Calculated properties

rhombohedral ScTiO3 (space group R-3c, No. 167) by PW91 (remark: another spin order may be lower) -> total magnetic moment per formula unit 1.00 μB